## Rb3AgSe2 (R-3c)
r²SCAN+rVV10 results
shear modulus: 6.1 GPa
Young's modulus: 16.4 GPa
Poisson ratio: 0.35
density: 3.75 g/cm³
hydrostatic bulk modulus: 18.0 GPa
universal anisotropy index: 0.26

## Hg2Cd2ZnSe5 (I-4m2)
r²SCAN+rVV10 results
shear modulus: 15.3 GPa
Young's modulus: 41.9 GPa
Poisson ratio: 0.37
density: 6.60 g/cm³
hydrostatic bulk modulus: 54.6 GPa
universal anisotropy index: 1.2

## Ho2Rh3Sn5 (Cmc21)
r2SCAN meta-GGA results
shear modulus: 45 GPa
Young's modulus: 119 GPa

## ThSe2 (Pnma)
r²SCAN+rVV10 results
shear modulus: 32.8 GPa
Young's modulus: 87.4 GPa
Poisson ratio: 0.33
density: 8.48 g/cm³
hydrostatic bulk modulus: 87.1 GPa
universal anisotropy index: 0.46
measured: density 8.5 g/cm³ (orthorhombic, 298 K)

## C2H6MgO6 (Pbca)
r²SCAN+rVV10 results
shear modulus: 21.6 GPa
Young's modulus: 55.6 GPa
Poisson ratio: 0.29
density: 1.92 g/cm³
hydrostatic bulk modulus: 36.9 GPa
universal anisotropy index: 2.1

## Co2(TeO3)Cl2 (P21/m)
r²SCAN+U+rVV10 results
shear modulus: 24.0 GPa
Young's modulus: 62.7 GPa
Poisson ratio: 0.31
density: 4.59 g/cm³
hydrostatic bulk modulus: 49.1 GPa
universal anisotropy index: 2.2

## Sc3PdGe3 (C2/m)
r2SCAN meta-GGA results
shear modulus: 58.8 GPa
Young's modulus: 149 GPa
Poisson ratio: 0.27
density: 5.91 g/cm³
hydrostatic bulk modulus: 107 GPa
universal anisotropy index: 0.10

## CoNi5As (P4/mmm)
r2SCAN meta-GGA results
shear modulus: 76.5 GPa
Young's modulus: 202 GPa
Poisson ratio: 0.32
density: 8.65 g/cm³
hydrostatic bulk modulus: 190 GPa
universal anisotropy index: 0.96

## BaAl4Sb2O12 (I4/m)
r2SCAN meta-GGA results
shear modulus: 69.0 GPa
Young's modulus: 182 GPa
Poisson ratio: 0.32
density: 5.27 g/cm³
hydrostatic bulk modulus: 162 GPa
universal anisotropy index: 4.1

## Pd5Se2 (C2/c)
r2SCAN meta-GGA results
shear modulus: 26 GPa
Young's modulus: 72 GPa

## La5Pt2In (I4/mcm)
r2SCAN meta-GGA results
shear modulus: 12.7 GPa
Young's modulus: 34.9 GPa
Poisson ratio: 0.38
density: 8.28 g/cm³
hydrostatic bulk modulus: 47.7 GPa
universal anisotropy index: 1.0

## Rh3Al (I4/mmm)
r2SCAN meta-GGA results
shear modulus: 106 GPa
Young's modulus: 277 GPa
Poisson ratio: 0.31
density: 10.2 g/cm³
hydrostatic bulk modulus: 241 GPa
universal anisotropy index: 0.69
measured: Rh3Al (phase not stated): density 10.089 g/cm³ (X-ray)

## K5H3S5O14 (C2/m)
r2SCAN meta-GGA results
shear modulus: 8.8 GPa
Young's modulus: 23.2 GPa
Poisson ratio: 0.32
density: 2.26 g/cm³
hydrostatic bulk modulus: 20.5 GPa
universal anisotropy index: 1.2

## GeAs (R3m)
r2SCAN meta-GGA results
shear modulus: 23 GPa
Young's modulus: 57 GPa

## Sm2SiO4Se (Pbcm)
r2SCAN meta-GGA results
shear modulus: 63.0 GPa
Young's modulus: 160 GPa
Poisson ratio: 0.27
density: 6.60 g/cm³
hydrostatic bulk modulus: 115 GPa
universal anisotropy index: 0.09
measured: density 6.595 g/cm³ (orthorhombic, calculated from X-ray cell)

## Ba4CaCu2Cr4F28 (C2)
r²SCAN+U results
shear modulus: 19.9 GPa
Young's modulus: 52.5 GPa
Poisson ratio: 0.32
density: 4.50 g/cm³
hydrostatic bulk modulus: 48.9 GPa
universal anisotropy index: 1.0